Computed values

Task: estimate the HSE06 result for the random-alloy phase of Pb₀.₇₅₆Sr₀.₂₄₄Se (space group No. 225).
Answer: computed band gap including spin-orbit coupling 1.13 eV and computed bowing parameter b of the energy gap 3.19 eV

Q: What does r2SCAN give for Ca₂Ag₂Sn₃ (space group No. 63)?
A: The average interband dielectric loss factor ε″ over the 800–2500 nm band is 14.

Q: What does OFR2 give for Y₂SnN₂ (space group No. 139)?
A: The average DOS within approximately ±0.2 eV of the Fermi level is 0.154 states/eV per atom.

Q: What does r²SCAN+U give for Ag3BiRu2(SO4)6 (space group C2)?
A: The atomic volume is 13.4 Å^3/atom.

Q: What does r2SCAN give for V₂CoNi (space group No. 123)?
A: The rigidity modulus is 80.5 GPa, the Young's modulus is 214 GPa, the Poisson's ratio ν is 0.33, the theoretical density is 7.84 g/cm3, the inverse volume compressibility is 207 GPa and the A_U is 2.7.

Q: What does r2SCAN give for Pb₃Ge₁₁ (space group No. 160) (same cell size and shape as Sn₃Ge₁₁)?
A: The average DOS within approximately ±0.4 eV of the Fermi level is 0.102 states/eV per atom.

Task: estimate the r2SCAN result for NaYCu₂P₂ (space group No. 164).
Answer: 450 nm reflectance 32 %, 550 nm reflectance 46 %, 633 nm reflectance 45 % and 650 nm reflectance 44 %

Task: estimate the MS-PBEl result for Ag2CdSiSe2S2 (space group Pc).
Answer: direction-averaged hole mass m_h (harmonic mean) 0.910 mₑ

Task: estimate the r²SCAN+U result for TlCo₃O₆ (space group No. 12).
Answer: bulk modulus B 140 GPa

Task: estimate the r2SCAN result for Ca₃NpPu₂N₆ (space group No. 12).
Answer: Ca 3d projected DOS at the Fermi level (states/eV per Ca atom) 0.030, Np 6d projected DOS at the Fermi level (states/eV per Np atom) 0.033, Np 5f projected DOS at the Fermi level (states/eV per Np atom) 0.13, Pu 6d projected DOS at the Fermi level (states/eV per Pu atom) 0.034, Pu 5f projected DOS at the Fermi level (states/eV per Pu atom) 0.41 and N 2p projected DOS at the Fermi level (states/eV per N atom) 0.009

Task: estimate the r²SCAN+rVV10 result for I-42m Cu₂CdGeTe₄(001) grown on Fm-3m NiO(100).
Answer: work of interfacial separation 0.799 J/m2, shortest distance across the interface 2.03 Å and interface dipole potential 0.410 eV

Task: estimate the r²SCAN+rVV10 result for P-6m2 TaN(10-11) grown on R-3m Sb(0001).
Answer: work of interfacial separation 2.37 J/m2, shortest distance across the interface 2.82 Å and work function difference (TaN minus Sb) 0.31 eV